Calculated properties

| formula | space group | case | functional | remark | result |
|---|---|---|---|---|---|
| CoY5Zn4 | P4/mmm | - | r2SCAN + SOC | - | Co orbital magnetic moment (spin quantization axis along c) 0.058 μ_B; cobalt orbital moment m_orb for S ∥ a 0.059 μ_B |
| NpRb2S6Y2 | C2/m | - | r2SCAN+rVV10 | - | Rb 4p PDOS per atom integrated over occupied states 6.0; normalized first moment of the occupied Rb 4p projected density of states about the VBM -10.37 eV; Y 4d PDOS per atom integrated over occupied states 1.7; Np 6d PDOS per atom integrated over occupied states 2.3; Np 5f PDOS per atom integrated over occupied states 3.9; normalized first moment of the occupied Np 5f projected density of states about the VBM -0.52 eV |
| Li4CrNbO6 | C2 | - | r2SCAN+U | - | formation energy from the elements -2.59 eV/atom |
| CoCr4O8Zn(100) slab | F-43m | half a layer of Zn termination above 2 O | r2SCAN+U | - | mean surface energy γ 1.77 J/m²; energy of filled surface states above the top of the valence band 0.62 eV; unoccupied surface-state depth (Ec − Ess) 0.44 eV; mean tensile surface stress τ (in-plane average) -0.7 N/m |
| HgO5Ti2(1-11) slab | P-1 | - | r2SCAN | - | surface IP 7.62 eV |
| HgSnSr2 | P4/mmm | - | r2SCAN | - | formation energy from the elements -0.69 eV/atom |
| Sc2Se4Sn | C2/m | - | r2SCAN+rVV10 | - | second-order elastic constant C11 69.1 GPa; second-order elastic constant C12 35.6 GPa; second-order elastic constant C13 34.5 GPa; second-order elastic constant C22 96.0 GPa; second-order elastic constant C23 29.5 GPa; second-order elastic constant C33 92.7 GPa |
| Pd12SiY4 | Im-3m | - | r2SCAN | - | Y 4d partial density of states at the Fermi level per eV per Y atom 0.10; Pd 4d partial density of states at the Fermi level per eV per Pd atom 0.091; Si 3p partial density of states at the Fermi level per eV per Si atom 0.49 |
| GeLa3Zn2 | P-3m1 | - | r2SCAN | - | ωp 3.00 eV; Fermi velocity vF (rms) 3.11 ×10⁵ m/s; λ × ρ0 21.1 ×10⁻¹⁶ Ω m²; minimum plasma frequency 2.97 eV; Drude plasma energy (maximum over directions) 3.05 eV; ρλ product along the best axis 19.4 ×10⁻¹⁶ Ω m² |
| K2InPuBr6 | P21/c | - | r2SCAN+U | - | m(Pu) 4.81 μ_B |
| CF2TbTm | P3m1 | - | r2SCAN | 4f levels left out | computed E_gap 1.44 eV |
| Cl2I2Pt | Cmmm | - | r2SCAN+rVV10 shifted to the HSE06 gap | - | zero-frequency electronic refractive index 2.86; high-frequency dielectric constant 8.19; refractive index n (λ = 589 nm) 3.80; long-wavelength birefringence 0.758; birefringence (λ = 589 nm) 2.011; optical absorption edge at 1 μm⁻¹ (direct transitions only) 1.55 eV |
| Cd2N3Ta | Cmc2_1 | - | LDA | - | electron effective mass 0.58 m_e |
| Ho2K3ScTe6 | C2/m | - | r2SCAN+rVV10 shifted to the HSE06 gap | - | zero-frequency electronic refractive index 2.50; high-frequency dielectric constant 6.27; refractive index n (λ = 589 nm) 2.80; long-wavelength birefringence 0.190; birefringence (λ = 589 nm) 0.345; optical absorption edge at 1 μm⁻¹ (direct transitions only) 2.62 eV |
| Ni5Sc | P6/mmm | - | r2SCAN | - | EFG tensor eigenvalue Vzz for Sc 3.95 ×10²¹ V/m²; asymmetry parameter η of the Sc EFG tensor 0.00; absolute value of the nuclear quadrupole coupling constant of scandium 21.0 MHz; Sc NQR frequency ν_NQR (highest line) 4.50 MHz |
| Ba2MgN6Ge6O6 | R-3 | - | PBEsol | - | hole conductivity effective mass (directional harmonic mean) 2.035 m_e |
| Co4Ni6PdPt | P3m1 | superlattice with a 1 + 1 repeat | PBEsol | - | net magnetization 0.95 μB per atom |
| CoRhTaZn | F-43m | - | r2SCAN | - | net magnetization 0.00 μB per atom |
| Ba2Cu2PuSe5 | C2/m | - | r2SCAN+rVV10 shifted to the HSE06 gap | - | zero-frequency electronic refractive index 3.29; high-frequency dielectric constant 10.8; refractive index n (λ = 589 nm) 2.78; long-wavelength birefringence 0.746; birefringence (λ = 589 nm) 0.366; optical absorption edge at 1 μm⁻¹ (direct transitions only) 0.60 eV |
| Au5Ba6Pt | Cmmm | - | r2SCAN | - | imaginary dielectric function ε2 (interband only) at 3 eV 6.0; imaginary dielectric function ε2 (interband only) at 5 eV 6.5 |
| C9H16N2O7S | P2_1 | - | r2SCAN+rVV10 | - | convex hull distance ΔE_hull 209 meV per atom; cohesive energy per atom 4.46 eV/atom; calculated density 1.49 g/cm^3 |
| Ba3Lu2O7 | I4/mmm | - | r2SCAN | - | imaginary dielectric function ε2 (interband only) at 3 eV 0.08; imaginary dielectric function ε2 (interband only) at 5 eV 0.03 |
| ClH2LuO2 | Pnma | - | r2SCAN+rVV10 shifted to the HSE06 gap | - | zero-frequency electronic refractive index 1.83; high-frequency dielectric constant 3.35; refractive index n (λ = 589 nm) 1.85; long-wavelength birefringence 0.054; birefringence (λ = 589 nm) 0.056; constringence 56 |
| NO3TaTi | P2_12_12_1 | - | r2SCANh, of the electrons alone, at long wavelengths | - | double refraction 0.090; refractive index 2.674 |
| CaLa2Se4 | P2/m | - | r2SCAN+rVV10 | - | me* along [101] 0.35 m_e; electron m* (∥ b) 0.37 m_e; me* along [10−1] 3.2 m_e |
| AsF7Sr | P-1 | n-type carriers | HSE06 + SOC | - | thermoelectric power at 900 K and a carrier density of 1e+18 cm⁻³ -626 uV/K; thermoelectric power at 900 K and a carrier density of 1e+19 cm⁻³ -428 uV/K; thermoelectric power at 900 K and a carrier density of 1e+20 cm⁻³ -236 uV/K; thermoelectric power at 900 K and a carrier density of 1e+21 cm⁻³ -76 uV/K |
| CoCrMn2Ta2 | C2/m | - | r2SCAN | - | min. optical phonon freq. at Γ (imag. as negative) 117.1 cm-1 |
| Ge2Ti3Zr(112) slab | I4mm | - | r2SCAN | - | specific surface energy 1.69 J/m² |
| Al2GeN4Zn(110) slab | I-42m | ZnGeN2 termination above N, from the bulk band edges | HSE06 | - | surface IP 6.91 eV |
| orthorhombic RuScSi | - | - | phonons alone in r2SCAN, at 300 K | - | electron mean free path λ at 300 K (r2SCAN) 2.2 nm |
| Ba4Cr2TaS9 | P321 | - | r2SCAN | - | second-order elastic constant C11 89.1 GPa; second-order elastic constant C12 31.4 GPa; second-order elastic constant C13 30.3 GPa; second-order elastic constant C33 124 GPa; second-order elastic constant C44 27.9 GPa; second-order elastic constant C14 -2.4 GPa |
| GeS2SiY4 | I-4m2 | - | r2SCAN | - | shear elastic modulus 54.9 GPa; Young's modulus E 134 GPa; Poisson ratio (ν) 0.22; calculated density 4.62 g/cm^3; bulk modulus 78.7 GPa; universal elastic anisotropy index 0.56 |